crystal; symmetry; theory; remark; result
Ti₃Ru₂Au; P4/mmm; PET-OMat-S (machine-learned potential); -; "unit cell volume 93.40 Å³; number of formula units Z 1"
LiFeHfSnO₆; R3; DFT-r2SCAN; not the ground state; "unit cell volume (hexagonal axes) 337.2 Å³; number of atoms in the cell 30"
TlPuO₃(SeO₃); P1; DFT-r2SCAN; -; unit cell volume (Z = 1) 167.8 Å³
Li3Ca2Sc3; Amm2; DFT-HSE06; -; conventional cell volume (16 atoms) 426.0 Å³
Ba(N₃)₂ (barium diazide); P2₁/m; revPBE+D3; -; "volume of the conventional unit cell (Z = 2) 234.8 Å³; volume per atom 16.77 Å³"
ZrHfS4; R-3m; PET-OMat-S (machine-learned potential); -; "unit-cell volume (hexagonal axes) 348.0 Å³; number of formula units Z 3"
Pt₃Ni₅; I-4m2; DFT-PBEsol; -; cell volume (Z = 2) 196.4 Å³
LaAuBi₂; P4/nmm; r2SCAN+rVV10; -; volume of the unit cell (8 atoms) 221.1 Å³
MnIrSn; F-43m; PET-OMATPES (a learned potential that was trained on r2SCAN), at its own relaxed structure and not DFT's; -; "unit-cell volume (Z = 4) 233.5 Å³; volume per atom 19.46 Å³"
ZnPbH₆; R-3m; DFT-PBEsol; -; unit-cell volume (hexagonal axes, Z = 3) 208.1 Å³
HfTiMoCu; F-43m; r2SCAN+rVV10; -; unit cell volume (Z = 4) 256.1 Å³
BaSrCa2Sn2; Pmn21; DFT-PBE; -; "cell volume 443.2 Å³; number of atoms in the cell 12; volume per atom 36.93 Å³"
PtPd₂Au; P4/mmm; DFT-HSE06; -; "conventional cell volume 62.23 Å³; number of formula units Z 1"
LiVCoGa; F-43m; DFT-r2SCAN; -; unit cell volume (16 atoms) 184.8 Å³
C15 HfNi₂; -; DFT-r2SCAN; -; unit-cell volume (Z = 8) 321.8 Å³
Nb₄Mo₃Ni₂; P-3m1; DFT-HSE06; -; unit cell volume (Z = 1) 139.9 Å³
Mg₂BN₂Br; P-6m2; DFT-r2SCAN; -; "conventional cell volume (6 atoms) 85.98 Å³; volume per atom 14.33 Å³"
Rb₂CuRhBr₆; Fm-3m; r2SCAN+rVV10; -; "unit cell volume 1076 Å³; number of formula units Z 4"
LiF (lithium fluoride); Fm-3m; DFT-PBEsol; -; "unit cell volume 64.09 Å³; number of formula units Z 4"
CuPt-ordered InGaSb2; R3m; SevenNet-l3i5 (machine-learned potential); -; cell volume (hexagonal axes, 12 atoms) 399.8 Å³
K₂Li₂Ge; P-3m1; DFT-r2SCAN; -; "cell volume 181.8 Å³; number of atoms in the cell 5"
V₂CoPd; P4/mmm; DFT-r2SCAN; -; "conventional cell volume 50.54 Å³; number of atoms in the cell 4"
NaBaBO₃; C2/m; rev-vdW-DF2; -; unit cell volume (24 atoms) 323.5 Å³
LaAsS4; I41/a; DFT-r2SCAN; -; "cell volume V 569.3 Å³; number of atoms in the cell 24; volume per atom 23.72 Å³"